First-principles data

We ran r2SCAN+rVV10 on PrMgPb6 in Fm-3m and found that its formation energy is -0.23 eV per atom.

When trigonal Nb$_{2}$CN in No. 156 is calculated with DFT-r2SCAN, the formation energy is -0.48 eV per atom.

We ran RPBE on CaCrSe4 in I4_1/amd, tetragonal (remark: doubtful: it includes the strain energy of another functional's geometry) and found that its formation energy is -0.57 eV per atom.

When HgMo6S8 in R-3 is calculated with DFT-r2SCAN, the formation energy is -0.75 eV per atom.

When cubic LiScSe$_{2}$ in No. 227 is calculated with r2SCAN+rVV10, the formation energy is -1.84 eV per atom.

We ran r2SCANh on monoclinic GaAlS$_{3}$ in No. 9 and found that its formation energy is -1.06 eV per atom.

We ran DFT-r2SCAN on CaRhF6 in R-3 and found that its formation energy is -2.67 eV per atom.

When tetragonal Ba$_{2}$TlO in No. 140 is calculated with DFT-PBE, the formation energy is -1.47 eV per atom.

When tetragonal LuTaTc$_{2}$ in No. 123 is calculated with DFT-r2SCAN, the formation energy is -0.26 eV per atom.

We ran MACE-MPA-0+D3(BJ) (machine-learned potential) on Cd5ZnO6 in P-3m1 and found that its formation energy is -1.24 eV per atom.

We ran DFT-PBEsol on monoclinic V$_{3}$Te$_{4}$ in No. 12 and found that its formation energy is -0.32 eV per atom.

We ran DFT-r2SCAN on monoclinic Cu$_{4}$O$_{5}$ in No. 15 and found that its formation energy is -0.61 eV per atom.